crystal & symmetry & case & method & heat of formation [eV/atom] \\
\hline
LaNb3O8 & Amm2, orthorhombic & - & DFT (r2SCAN) & -3.05 \\
Sb2TeBr & R-3m, rhombohedral & - & r2SCAN+rVV10 & -0.27 \\
YxMg1−xB2 (x = 0.25) & P6/mmm, hexagonal & random solid solution & DFT (r2SCAN) & -0.28 \\
V3WCr4 & P4/mmm & - & DFT (r2SCAN) & 0.05 \\
ZnCd3Te4 & P3m1 & - & DFT (r2SCAN) & -0.55 \\
Ba2InUO6 & I4/m, tetragonal & - & r2SCAN+U & -3.11 \\
Pt2RhIn & I4/mmm, tetragonal & - & DFT (r2SCAN) & -0.32 \\
ZnAl2SiN4 & Cm, monoclinic & - & DFT (r2SCAN) & -1.30 \\
MoNiGa & Imma, orthorhombic & - & DFT (r2SCAN) & -0.24 \\
BaNi2Cu3 & P6/mmm, hexagonal & - & DFT (r2SCAN) & 0.08 \\
TlCu2Br2Cl & Cmcm, orthorhombic & - & r2SCAN+rVV10 & -0.62 \\
CuTcCl6 & C2/m, monoclinic & - & r2SCAN+U+rVV10 & -0.85 \\